## cubic Mn3AuN [Pm-3m, No. 221]
hybrid DFT (HSE06) results
remark: not the ground state
total magnetic moment per formula unit: 11.47 μB

## Ti4Nb4Mo4CoCu3 [P-43m]
DFT (r2SCAN) results
remark: another spin order may be lower
total magnetic moment per formula unit: 1.46 μB